{"compound": "Al2S3", "space_group": "#167", "method": "PET-MAD-S 1.6 (machine-learned potential)", "volume of the conventional unit cell (hexagonal axes) [Å³]": 518.3, "number of formula units Z": 6, "volume per atom [Å³]": 17.28}
{"compound": "SrPd2Ge2", "space_group": "#139", "method": "r2SCAN+SOC", "unit cell volume [Å³]": 198.9, "number of formula units Z": 2, "volume per atom [Å³]": 19.89}
{"compound": "Ba2CoSiO6", "space_group": "#4", "method": "r2SCAN+U", "cell volume V [Å³]": 329.8, "number of atoms in the cell": 20, "volume per atom [Å³]": 16.49}
{"compound": "LaNaSeSO8", "space_group": "P3m1", "method": "PBEsol", "unit cell volume [Å³]": 182.8, "number of formula units Z": 1}
{"compound": "SrNbNO2", "space_group": "#108", "method": "r2SCAN0", "volume of the unit cell [Å³]": 264.9, "number of atoms in the cell": 20}
{"compound": "Ba2SrPbTi4O12", "space_group": "#8", "method": "PBEsol", "unit cell volume [Å³]": 497.9, "number of formula units Z": 2, "volume per atom [Å³]": 12.45}
{"compound": "Ti4Mn4N", "space_group": "R-3m", "method": "PBEsol", "cell volume (hexagonal axes) [Å³]": 987.4, "number of formula units Z": 9}
{"compound": "V4Ag5", "space_group": "I4/mmm", "method": "PBE", "cell volume V [Å³]": 291.6, "number of atoms in the cell": 18}
{"compound": "CuSbAsO6", "space_group": "#15", "method": "r2SCAN+U", "unit cell volume (36 atoms) [Å³]": 389.5, "volume per atom [Å³]": 10.82}
{"compound": "TaReSi4", "space_group": "#12", "method": "PET-MAD-S 1.6 (machine-learned potential)", "cell volume V [Å³]": 162.6, "number of formula units Z": 2}
{"compound": "CsNiRhTe2", "space_group": "#119", "method": "PBE", "cell volume [Å³]": 282.2, "number of atoms in the cell": 10}
{"compound": "Mg5ZnSe6", "space_group": "#8", "method": "WC", "volume of the unit cell [Å³]": 626.0, "number of formula units Z": 2}